Calculated properties

compound, space group, functional, remark, result
FeNbSiB glass (atomic ratio Fe:Nb:Si:B = 76:2:13:9), -, r2SCAN meta-GGA, a learned potential made the glass, harmonic heat capacity (100 K) 0.237 J/(g K); harmonic heat capacity (150 K) 0.336 J/(g K); harmonic heat capacity (200 K) 0.393 J/(g K); harmonic heat capacity (250 K) 0.427 J/(g K); harmonic heat capacity (300 K) 0.448 J/(g K); harmonic heat capacity (400 K) 0.472 J/(g K)
Tl5YF8, I-4, r2SCAN meta-GGA, -, energy above hull 24 meV/atom; cohesive energy 4.15 eV/atom; density 8.15 g/cm³; formation energy with spin-orbit coupling -2.543 eV/atom